According to G₀W₀@r2SCAN, rhombohedral Pd₅SbTe₄ [R-3m, no. 166] (start: r²SCAN) has a τe at 2 eV (G₀W₀) of 4.9 fs, an inelastic mean free path (IMFP) of 2 eV electrons from G₀W₀ of 2.4 nm, a τh at 2 eV (G₀W₀) of 6.7 fs, an inelastic mean free path (IMFP) of 2 eV holes from G₀W₀ of 1.9 nm and an inelastic mean free path (IMFP) of 5 eV electrons from G₀W₀ of 1.8 nm.